Simulation summary

NiRhAu$_{2}$ (P4mm, no. 99) was studied in r2SCAN, where its C$_{11}$ equals 263 GPa, its C$_{12}$ equals 137 GPa, its C$_{13}$ equals 155 GPa, its C$_{33}$ equals 201 GPa, its C$_{44}$ equals 50.3 GPa and its C$_{66}$ equals 48.3 GPa.

Y$_{2}$CuFeO$_{6}$ (P2$_{1}$/c, no. 14) was studied in r2SCAN+U, where its C$_{46}$ equals 0.3 GPa.